zirconium monotelluride (No. 187), (10-10) slab by the study of adsorption in HSE06+D4 (starting from r2SCAN's structures) -> adsorption energy of H by HSE06+D4 -1.19 eV
Ba3GaO5 (I4/mcm), (101) surface by the study of adsorption in HSE06+D4 (starting from r2SCAN's structures) -> adsorption energy of H by HSE06+D4 -2.959 eV